First-principles data

DFT-r2SCAN gives Bi3TiO7 (C2221) a total magnetic moment per formula unit of 0.37 μB.
DFT-r2SCAN gives InIrO4 (P21/c) a total magnetic moment per formula unit of 0.00 μB.
DFT-r2SCAN gives Mn3N (P6322) a total magnetic moment per formula unit of 0.00 μB.
DFT-PBEsol gives VCr2O6 (Cmmm) (remark: another spin order may be lower) a total magnetic moment per formula unit of 5.00 μB.
r2SCAN+U predicts that Sr12Co6GeSi11O42 (P1) has a total magnetic moment per formula unit of 0.00 μB.
DFT-PBE gives CoCu2Al (P4/mmm) (remark: another spin order may be lower) a total magnetic moment per formula unit of 1.28 μB.
PW91 gives ZnMn2S4 (Fd-3m) a total magnetic moment per formula unit of 4.24 μB.
r2SCAN+rVV10 predicts that Pa3Bi (I4/mmm) has a total magnetic moment per formula unit of 0.00 μB.
r2SCAN+U gives Mn2V3O8 (P63) a total magnetic moment per formula unit of 13.0 μB.
DFT-r2SCAN predicts that SrEuZnN2 (I4mm) has a total magnetic moment per formula unit of 6.99 μB.
DFT-r2SCAN gives NiFe3O6 (Cmmm) (remark: another spin order may be lower) a total magnetic moment per formula unit of 5.18 μB.
DFT (LDA) predicts that CsCl-type YRh has a total magnetic moment per formula unit of 0.00 μB.